First-principles data

monoclinic Ca1 Lu2 S4 [C2/m, No. 12]; DFT (r2SCAN); electron effective mass: 0.55 mₑ
2H-SiC [P63mc, No. 186], at p = 5 GPa; PBE0; computed band-gap energy: 3.95 eV [experiment: SiC (2H, P63mc) at ambient pressure: band gap = 3.3 eV]
Y3Pt2AgIn3 [P-62m]; DFT (r2SCAN); enthalpy of formation: -0.94 eV/atom
hexagonal Mo2 P1 Si1 [P-6m2, No. 187]; DFT-PBEsol; mass density: 7.271 g/cm^3; average distance from each atom to its closest neighbor: 2.445 angstrom; length of lattice vector a: 3.160 angstrom; lattice constant c: 6.626 angstrom; ⟨d⟩ from the Si site to its 6 NNs: 2.503 angstrom